crystal  symmetry  system  method  remark  result
2H-gold  -  -  DFT-PBEsol  -  min. optical phonon freq. at Γ (imag. as negative) 43.05 cm-1
bilayer MoNCl3  -  -  r2SCAN+rVV10  this method failed a lab check: normal stiffness  out-of-plane interlayer force constant per unit area 34.6 GPa/nm
Cs2SnCl6 (cesium hexachlorostannate)  P-3m1  (10-10) slab, d_slab = 18.7 Å  DFT-PBEsol  -  specific surface energy 0.1 J m-2
Ba2In2O5 (barium indate)  Ima2  -  DFT-r2SCAN  -  electron DOS mass 0.28 m_0; m*_DOS,h 1.85 m_0; smallest splitting between the lowest and next conduction bands near the conduction band minimum 2.38 eV; electron effective mass in the lightest direction 0.26 m_0; heaviest principal electron mass 0.31 m_0; energy separation between the CBM and the opposite-spin conduction band edge 0.00 eV